Calculations on monoclinic Zn5Se2Te3 (Cm, No. 8) with PBEsol yield a unit cell volume (20 atoms) of 512.6 Å³ and a volume per atom of 25.63 Å³.
With r²SCAN+SOC, we obtain for tetragonal Cu2TiSb (P4/mmm, No. 123) a unit cell volume (Z = 1) of 61.25 Å³.
Calculations on rhombohedral GaInO3 (R-3, No. 148) with PBEsol yield a unit cell volume (hexagonal axes, 30 atoms) of 333.7 Å³ and a volume per atom of 11.12 Å³.
Calculations on LaLuO3 (Pnma) with r²SCAN+rVV10 yield a unit cell volume of 289.8 Å³, a number of atoms in the cell of 20 and a volume per atom of 14.49 Å³.
With vdW-DF-C09, we obtain for tetragonal GaIrZr4 (I422, No. 97) a unit cell volume (Z = 2) of 234.4 Å³.
Calculations on orthorhombic Cs5Cl3Br2 (Immm, No. 71) with PBEsol yield a unit cell volume (20 atoms) of 865.7 Å³.
With r²SCAN-L, we obtain for rhombohedral B2NP (R3m, No. 160) a unit cell volume (hexagonal axes, 24 atoms) of 210.8 Å³.
With r²SCAN, we obtain for Y5BeS4 (I4/m) a unit cell volume (20 atoms) of 429.8 Å³.
With LDA, we obtain for trigonal Zr2S3Se (P3m1, No. 156) a unit cell volume (6 atoms) of 130.3 Å³.
With r²SCAN+rVV10, we obtain for Cs2Na2As (R-3m) a unit cell volume (hexagonal axes, Z = 3) of 729.1 Å³.
With r²SCAN, we obtain for hexagonal GaFe6Ge2 (P-62m, No. 189) (remark: doubtful: it relaxed to a cell whose proportions differ from the given one's by over 8%) a unit cell volume of 113.3 Å³, a number of atoms in the cell of 9 and a volume per atom of 12.58 Å³.
Calculations on shimazakiite-4O (calcium pyroborate) with r²SCAN yield a unit cell volume (36 atoms) of 432.0 Å³.
Calculations on monoclinic InCsSe3 (Cc, No. 9) with HSE06 yield a unit cell volume (Z = 4) of 760.0 Å³.
Calculations on monoclinic C10H16N4O4 (P21/c, No. 14) with rVV10 yield a unit cell volume (68 atoms) of 627.9 Å³.
Calculations on tetragonal Sc4AsSe3 (I4/mmm, No. 139) with r²SCAN+rVV10 yield a unit cell volume of 323.2 Å³ and a number of atoms in the cell of 16.
Calculations on Rb4YCr2F12 (I41md) with r²SCAN+U yield a unit cell volume (76 atoms) of 1271 Å³ and a volume per atom of 16.72 Å³.